Calculated properties

At the r²SCAN level, niobium oxide triiodide (space group #5) (remark: signs depend on the cell's orientation) shows a SHG coefficient d$_{22}$ of 33.6 pm/V, a SHG coefficient d$_{23}$ of 16.8 pm/V, a SHG coefficient d$_{16}$ of 16.6 pm/V and a SHG coefficient d$_{14}$ of -0.32 pm/V.
At the r²SCAN level, MnP-type tungsten phosphide (space group #62) shows a bare conduction-electron plasma energy E$_p$ of 3.65 eV, a smallest principal value of unscreened ħω_p of 2.77 eV, a lowest plasmon frequency of 23.79 eV, a solar absorptance of an opaque sample of 45 %, a daylight transmission at 10 nm thickness of 20 % and a spectral width of the hyperbolic regime of 0.00 eV.
According to r²SCAN, the (21$\bar{3}$2) surface of BaPt$_4$Cu (space group #187) has a surface energy σ of 1.48 J/m^2.
At the r²SCAN level, Sr$_2$PtSnO$_6$ (space group #14) shows an electron occupation of the 5d subshell per platinum atom of 7.6, an occupied Pt 5d band center relative to the valence band maximum of -3.74 eV, an electron occupation of the 5s subshell per tin atom of 0.6, an occupied Sn 5s band center relative to the valence band maximum of -7.73 eV, an electron occupation of the 5p subshell per tin atom of 0.9 and an occupied Sn 5p band center relative to the valence band maximum of -5.01 eV.
At the HSE06+BSE level, Na$_3$AgCl$_3$Br (space group #221) shows an exciton binding energy (lowest direct state) of 1.266 eV, an energy of the lowest optically active exciton of 4.409 eV and a refractive index n at 589 nm with electron-hole interaction of 1.855.
According to HSE06, C13H9CoNO5 (space group Imma) has a computed lowest direct bandgap of 3.15 eV.
At the r²SCAN+rVV10 level, CaZnBi2 (space group I4/mmm) shows a mean interband ε″ (800–2500 nm) of 12.
According to r²SCAN+rVV10 and r²SCAN, Ba$_2$SmInSe$_5$ (space group #36) (remark: signs depend on the cell's orientation) has a piezoelectric matrix element e$_{15}$ (stress-charge form) of 0.04 C m⁻², a piezoelectric matrix element e$_{24}$ (stress-charge form) of 0.14 C m⁻², a piezoelectric matrix element e$_{31}$ (stress-charge form) of 0.00 C m⁻², a piezoelectric matrix element e$_{32}$ (stress-charge form) of 0.26 C m⁻² and a piezoelectric matrix element e$_{33}$ (stress-charge form) of -0.01 C m⁻².
At the PET-OMat-S (machine-learned potential) level, bismuth monotelluride (space group #225) (+0.75% equibiaxial strain in (001)) shows an E(ε) − E(0) of 0.994 meV per atom and a mean in-plane normal stress in the tension-positive convention of 0.579 GPa.
According to r²SCAN, Zr$_5$Fe$_2$Pd (space group #140) has a total magnetic moment per atom of 0.00 μB per atom.
At the r²SCAN level, a neutral iridium monovacancy (VIr) in IrGe$_4$ (space group #152) (in the iridium-rich limit) shows an E$_f$ (unrelaxed) of 4.05 eV and a change in total magnetic moment of 0.0 μ_B.
At the r²SCAN+rVV10 level, MoTeS$_4$ (space group #10) (+2% equibiaxial strain in (100)) shows a lowest optical-branch frequency at the BZ center (negative for an imaginary mode) of 81.15 cm^-1.